First-principles data

formula; symmetry; case; theory; remark; result; expt.
CuGaIrNi; F-43m; (110) surface, CuGaIrNi-terminated, with CuGaIrNi beneath; r²SCAN; -; work function 4.98 eV; -
Ru2Si on Si(111), with segregated Ag; -; -; r²SCAN; -; interface energy 0.38 J/m²; -
Bi4Te5Se; C2/m; -; r2SCAN+rVV10; -; "permittivity at 633 nm (ε1) 11; permittivity at 633 nm (ε2) 23"; -
HfPd2Pt; P4/mmm; -; GGA-PBEsol; -; bulk modulus 224 GPa; -
ZnCm2(SO4)2(TeO3)2; P-1; -; r²SCAN; -; "energy above hull 0.0 meV/atom; cohesive energy 4.83 eV/atom; density 6.11 g/cm³; net moment 0.00 μB per formula unit; formation energy with spin-orbit coupling -1.991 eV/atom"; -
MnSn6; Cmcm; at 4 GPa; PBEsol+DMFT; -; "largest lasting moment of a d shell in the paramagnet 3.278 μB; largest instantaneous moment of a d shell 3.480 μB"; -
ZrCo2Ni4; I4/mmm; -; r2SCAN with spin–orbit coupling; -; spin magnetisation 0.64 T; -
Sc3CrMn8; P1; -; r²SCAN; metallic, and in good metals electrons carry most of the heat; "bulk over shear modulus 1.17; longitudinal sound speed 5.06 km/s; transverse sound speed 3.20 km/s; mean sound speed 3.52 km/s; Debye temperature 410 K; minimum lattice thermal conductivity 0.97 W/(m K)"; -
Co2GaSbTa2; I-42d; -; r²SCAN; without LO-TO splitting; highest zone-center phonon frequency 310 cm-1; -
SiSrAlOx glass (Si:Sr:Al = 62:32:6); -; -; r2SCAN+rVV10; "a learned potential made the glass; this method failed its lab check; its conductivities tend to be low"; Allen-Feldman thermal conductivity (600 K) 0.775 W/(m K); -
BeZnSi2As4; I-4; -; r2SCAN with spin–orbit coupling; -; undoped conductivity over relaxation time (900 K) 0.0032 ×10¹⁸ per Ω m s; -
La3Co2Al3; C2/m; -; r²SCAN; -; "unscreened plasma energy of free electrons 2.41 eV; least unscreened plasma energy over polarisations 1.90 eV; lowest plasmon 13.31 eV; sunlight absorbed by an opaque piece 43 %; daylight through a 10 nm film 22 %; width of hyperbolic range 0.00 eV"; -
defect chalcopyrite HgGa2S4; I-4; -; r²SCAN; -; "energy above hull 0.0 meV/atom; cohesive energy 3.24 eV/atom; density 4.85 g/cm³; formation energy with spin-orbit coupling -0.681 eV/atom"; density 5 g/cm³ (defect chalcopyrite)
C12H16N2NiO8; P-1; -; r2SCAN+rVV10; -; "electrons per atom (filled shells, C 2p) 2.5; band centre from the valence band top (filled shells, C 2p) -5.50 eV; electrons per atom (filled shells, O 2p) 4.9; band centre from the valence band top (filled shells, O 2p) -4.26 eV"; -
Heusler Cu2InMn; -; -; r²SCAN; -; states at the Fermi level 0.34 per eV per atom; -
aluminum nitride; -; Al self-interstitial (Al_i); DD-RSH-CAM; -; "transition level above valence band (+3/+1) 4.28 eV; transition level below conduction band (+3/+1) 2.19 eV; transition level above valence band (+1/0) 5.58 eV; transition level below conduction band (+1/0) 0.89 eV"; -
Sc2(SeO3)3; P63/m; -; r²SCAN; -; "electronic permittivity 3.23; ionic permittivity 4.77; refractive index 1.80; birefringence 0.080; reflectance below the gap 0.081; electronic polarisability 22.7 Å³ per formula unit"; -
amorphous alumina with an IrW overlayer; -; -; r2SCAN with HSE06 band edges; "a learned potential made the glass; doubtful"; hole barrier 3.782 eV; -
rock salt strontium sulfide; -; (110) surface, d_slab = 4.2 Å; r²SCAN; -; surface ionization energy 4.79 eV; -
AgAl4; R-3m; -; r²SCAN; -; "elastic constant (C11) 152 GPa; elastic constant (C12) 74.1 GPa; elastic constant (C13) 67.9 GPa; elastic constant (C33) 160 GPa; elastic constant (C44) 46.7 GPa; elastic constant (C14) -5.5 GPa"; -
HfFeCu4; F-43m; -; PBEsol+DMFT; -; "largest lasting moment of a d shell in the paramagnet 2.145 μB; largest instantaneous moment of a d shell 2.467 μB"; -
AgBaF6Ni; C2; -; r2SCAN+U; -; net magnetic moment 0.00 μB/atom; -
GeIrTi; P-6m2; -; AM05; -; formation energy -0.76 eV/atom; -
NaLi2Fe(CO3)(PO4); P21; -; r2SCAN+U; -; "electrons per atom (filled shells, O 2p) 5.0; band centre from the valence band top (filled shells, O 2p) -4.50 eV"; -